Computed values

ordered Ta0.5Nb0.5 (Cmme), using the TaW cell parameters by DFT-PBEsol -> electrical resistivity at 300 K 15 micro-ohm cm [expt.: unstrained Ta0.5Nb0.5 (alloy, Im-3m): resistivity = 16.66 μΩ cm (300 K, drawn wire)]
In2TiF6 (C2/m) by optB88-vdW (remark: doubtful: it relaxed to a cell whose proportions differ from the given one's by over 8%) -> volume per atom 17 Å3/atom
HfTa3Nb (Cmcm) by DFT (r2SCAN) -> modulus of elasticity in shear 46.5 GPa, modulus of elasticity in tension 128 GPa, Poisson's ratio ν 0.38, ρ 14.4 g/cm3, modulus of hydrostatic compression 171 GPa, AU 0.13
Li4Be3(PO4)3Br sodalite by DFT (r2SCAN) (remark: signs depend on the cell's orientation) -> piezoelectric stress coefficient e14 0.11 C/m2
C3H4N4 (P-1) by r2SCAN+rVV10 -> phonon contribution to the Helmholtz free energy (T = 50 K) 205 meV/atom, phonon contribution to the Helmholtz free energy (T = 100 K) 204 meV/atom, phonon contribution to the Helmholtz free energy (T = 200 K) 198 meV/atom, phonon contribution to the Helmholtz free energy (T = 298 K) 189 meV/atom, phonon contribution to the Helmholtz free energy (T = 600 K) 143 meV/atom, phonon contribution to the Helmholtz free energy (T = 1000 K) 45 meV/atom
amorphous In74Ge10Si9Zr7 oxide by r2SCAN+rVV10 (remark: a learned potential made the glass) -> mass density 6.181 g/cm3, modulus of elasticity in tension 102 GPa, average coordination number of the cations 5.49, mean bond length ⟨d⟩ 2.096 angstrom, ΔE_form -2.04 eV atom⁻¹
Sc5Co4Ir (P4/mmm) by DFT (r2SCAN) -> d ln M/d ln V 1.97, modulus of hydrostatic compression 113 GPa
V2Fe3Ge2 (R3m) by DFT (r2SCAN) -> bulk modulus divided by modulus of rigidity 1.87, vl 6.98 km/s, S-wave velocity VS 3.90 km/s, Debye sound velocity vD 4.34 km/s, Debye temperature TD 560 K, glass limit of κ_lat 1.5 W m⁻¹ K⁻¹
half-Heusler YNiBi (111) surface (F-43m), Y-terminated, with Ni beneath, from the bulk band edges by hybrid DFT (HSE06) -> CBM depth below vacuum 2.8 eV
C38H38O2 (P-1) by r2SCAN+rVV10 -> hole effective mass along the a axis 1.1 m0, effective mass of holes normal to the (010) plane 13 m0
Ga1.5Co0.5O3 (C2/m), random solid solution by hybrid DFT (HSE06) -> computed bandgap energy 3.1 eV
CaGd2ThAs4 (Cmmm) by r2SCAN+rVV10 -> magnetic moment per atom 0.0 Bohr magnetons per atom
Zr3C2N (I4/mmm) by r2SCAN+rVV10+SOC -> density of states within about 0.2 eV of the Fermi energy 0.209 states/eV per atom
GdTaGe (P4/nmm) by DFT (r2SCAN) -> modulus of elasticity in shear 59 GPa, modulus of elasticity in tension 151 GPa
BaAg2S2 (P-3m1), S vacancy by r2SCAN with HSE06 band edges (remark: further charges may be stable) -> PL band width W(300 K) for electron capture by the +1 state 0.43 eV
Ni5PdPt6 (Immm) by DFT (r2SCAN) -> density of electronic states at εF 0.97 per eV per atom